Computed values

sodium arsenide (space group P6_3cm) | r²SCAN | energy above hull 0.0 meV/atom | cohesive energy 2.08 eV/atom | density 2.42 g/cm³ [experiment: Na3As (P63/mmc): density 2.36 g/cm³]
chalcopyrite CaGeN2(001) on top of cubic Ge(100) | r2SCAN+rVV10 | shortest distance across 1.84 Å
MnCoPt2 (space group P4/mmm) | r²SCAN | net magnetic moment 0.00 μB per atom
cubic LaRu2(110) on top of cubic ScPdSb(110) | r2SCAN+rVV10 | shortest distance across 2.47 Å | interface dipole -0.41 eV
NbCo2Ni (space group P4/mmm) | r²SCAN (remark: metallic, and in good metals electrons carry most of the heat) | bulk over shear modulus 1.81 | longitudinal sound speed 6.58 km/s | transverse sound speed 3.71 km/s | mean sound speed 4.13 km/s | Debye temperature 538 K | minimum lattice thermal conductivity 1.5 W/(m K)
Be3Zn3Se5Te (space group P3m1) | SevenNet-0 (machine-learned potential) | lowest optical phonon at the zone centre (negative if imaginary) 29.64 cm⁻¹
Ti4VFe (space group C2/m) | r²SCAN | largest spin moment within a sphere 1.50 μB
Y2FeNiAl4 (space group Amm2) | r²SCAN | plasma frequency 2.94 eV | rms Fermi velocity 3.24 ×10⁵ m/s | resistivity times mean free path 20.2 ×10⁻¹⁶ Ω m² | lowest plasma frequency 2.22 eV | highest plasma frequency 3.43 eV | resistivity times mean free path along best axis 15.1 ×10⁻¹⁶ Ω m²
Ba4Sr3CaTe8 (space group R-3m) | r²SCAN | volume 40.2 Å³ per atom
UCo3B2 (space group P6/mmm) | r²SCAN | states at the Fermi level 0.40 per eV per atom
ordered YSb0.5P0.5 (space group R-3m) | r2SCAN+rVV10 | wavelength (dip in reflectance) 540 nm | reflectance (dip in reflectance) 33 %
film of Bi(0001) on TaN-terminated TaN(10−11) (tungsten carbide type) | r2SCAN+rVV10 | work of separation 1.18 J/m² | work of adhesion (at most twice the metal's surface energy) 0.622 J/m² | contact angle 0 degrees | spacing 2.65 Å